Computed values

[r2SCAN+rVV10] Cs2AgTaS4 [Fddd]: cell volume (Z = 8) = 2036 Å³
[PET-OMat-S (machine-learned potential)] Fe7Mo6 [R-3m]: conventional cell volume (hexagonal axes, Z = 3) = 501.0 Å³, volume per atom = 12.84 Å³
[HSE06] zinc-blende CdTe: volume of the unit cell (8 atoms) = 284.0 Å³
[r2SCAN] TcRu3 [Pmma]: cell volume V = 109.2 Å³, number of atoms in the cell = 8, volume per atom = 13.65 Å³
[r2SCAN+rVV10] ZrGe2 [Fddd]: cell volume V = 429.7 Å³, number of atoms in the cell = 24
[r2SCAN+rVV10] Cu2GaAl3 [P-4m2]: unit cell volume = 93.27 Å³, number of atoms in the cell = 6, volume per atom = 15.55 Å³
[PBE] Cd3HgS4 [Pm]: cell volume = 210.7 Å³, number of atoms in the cell = 8
[HSE06] Nb7Co6 μ phase: conventional cell volume (hexagonal axes) = 543.1 Å³, number of atoms in the cell = 39